- Ag5Cd2 (P-1): r2SCAN meta-GGA cell volume V (Z = 1) 126.9 Å³, volume per atom 18.12 Å³
- ordered Sc0.75In0.25N (R-3m): MACE-MPA-0 (machine-learned potential) cell volume V (hexagonal axes) 285.1 Å³, number of atoms in the cell 24
- HfNb2Si6 (C222): HSEsol cell volume V 264.1 Å³, number of formula units Z 2
- Y3Sc2AlN6 (Cm): MACE-MPA-0 (machine-learned potential) cell volume V (24 atoms) 308.4 Å³
- HfSi2 (I4/mmm): MACE-MPA-0 (machine-learned potential) cell volume V 96.47 Å³, number of atoms in the cell 6, volume per atom 16.08 Å³
- GdCl3 (Cmcm): r2SCAN meta-GGA cell volume V 405.9 Å³, number of formula units Z 4
- Ni3In2Pb (P6/mmm): r2SCAN meta-GGA cell volume V (Z = 1) 104.8 Å³
- ThMn2Co3 (P6/mmm): r2SCAN meta-GGA cell volume V (6 atoms) 91.02 Å³
- MnFeCo2As2 (P21/m): GGA-PBE cell volume V 151.3 Å³, number of formula units Z 2, volume per atom 12.61 Å³
- C6H6AlIO2 (P-1): r2SCAN+D3(BJ) cell volume V 387.8 Å³, number of atoms in the cell 32
- Fe7Pt (Cmmm): PET-OMat-S (machine-learned potential) cell volume V (16 atoms) 197.6 Å³
- K3VGe2O7 (P63/mmc): PBE+U cell volume V 411.1 Å³, number of formula units Z 2